Formula; Space group; Method; Result
Mn(SO2)2(AsF6)2; #43; HSE06; largest absolute integrated magnetization in any Mn atomic sphere 4.30 μB
LiMnF5; Pmmn; HSE06; largest absolute integrated magnetization in any Mn atomic sphere 2.47 μB
Na3MoF7 (sodium molybdenum fluoride); #8; HSE06; largest absolute integrated magnetization in any Mo atomic sphere 1.15 μB
Ca2Mn2O5 (calcium manganese oxide); #55; HSE06; largest absolute integrated magnetization in any Mn atomic sphere 3.16 μB